Computed values

- orthorhombic GaO (Imm2, No. 44): r2SCAN (remark: signs depend on the cell's orientation) linear electrooptic coefficient r33 (ionic term) 1.15 pm/V, linear electrooptic coefficient r51 (ionic term) 0.07 pm/V, linear electrooptic coefficient r13 (ionic term) 0.07 pm/V, linear electrooptic coefficient r23 (ionic term) 0.24 pm/V, linear electrooptic coefficient r42 (ionic term) -0.71 pm/V
- TlIO3 (R3m): r2SCAN (remark: signs depend on the cell's orientation) linear electrooptic coefficient r33 (ionic term) 2.85 pm/V, linear electrooptic coefficient r51 (ionic term) -3.89 pm/V, linear electrooptic coefficient r22 (ionic term) -0.12 pm/V, linear electrooptic coefficient r13 (ionic term) -0.22 pm/V
- SrTiGe2O7 (C2): r2SCAN (remark: signs depend on the cell's orientation) linear electrooptic coefficient r32 (ionic term) -4.55 pm/V, linear electrooptic coefficient r43 (ionic term) -3.62 pm/V, linear electrooptic coefficient r22 (ionic term) -2.92 pm/V, linear electrooptic coefficient r41 (ionic term) 1.81 pm/V, linear electrooptic coefficient r12 (ionic term) -2.06 pm/V, linear electrooptic coefficient r52 (ionic term) 1.12 pm/V
- trigonal Mg$_4$CdSe$_5$ (P3m1, No. 156): r2SCAN and r2SCAN+rVV10 (remark: signs depend on the cell's orientation) linear electrooptic coefficient r22 (ionic term) 0.31 pm/V, linear electrooptic coefficient r13 (ionic term) 0.06 pm/V, linear electrooptic coefficient r51 (ionic term) 0.12 pm/V, linear electrooptic coefficient r33 (ionic term) -1.05 pm/V
- Na4Al3Si3O12Cl (P-43n): r2SCAN (remark: signs depend on the cell's orientation) linear electrooptic coefficient r41 (ionic term) 0.14 pm/V
- tetragonal Cu$_2$MgSiS$_4$ (I-42m, No. 121): r2SCAN (remark: signs depend on the cell's orientation) linear electrooptic coefficient r41 (ionic term) 0.59 pm/V, linear electrooptic coefficient r63 (ionic term) 0.07 pm/V
- CaAl2O4 (P21): r2SCAN (remark: signs depend on the cell's orientation) linear electrooptic coefficient r22 (ionic term) -1.23 pm/V, linear electrooptic coefficient r12 (ionic term) -0.77 pm/V, linear electrooptic coefficient r32 (ionic term) -0.52 pm/V, linear electrooptic coefficient r52 (ionic term) 0.56 pm/V, linear electrooptic coefficient r41 (ionic term) -0.18 pm/V, linear electrooptic coefficient r61 (ionic term) 0.16 pm/V
- rhombohedral YAsO$_3$ (R3m, No. 160): r2SCAN (remark: signs depend on the cell's orientation) linear electrooptic coefficient r22 (ionic term) -2.43 pm/V, linear electrooptic coefficient r33 (ionic term) -1.95 pm/V, linear electrooptic coefficient r13 (ionic term) 1.02 pm/V, linear electrooptic coefficient r51 (ionic term) 0.54 pm/V
- CdAsP (I212121): r2SCAN (remark: signs depend on the cell's orientation) linear electrooptic coefficient r63 (ionic term) 0.39 pm/V, linear electrooptic coefficient r41 (ionic term) 0.05 pm/V, linear electrooptic coefficient r52 (ionic term) -0.11 pm/V
- GaAsO3 (Cm): r2SCAN (remark: signs depend on the cell's orientation) linear electrooptic coefficient r33 (ionic term) 2.01 pm/V, linear electrooptic coefficient r11 (ionic term) -2.19 pm/V, linear electrooptic coefficient r21 (ionic term) -1.17 pm/V, linear electrooptic coefficient r62 (ionic term) -1.11 pm/V, linear electrooptic coefficient r53 (ionic term) -0.49 pm/V, linear electrooptic coefficient r23 (ionic term) 0.69 pm/V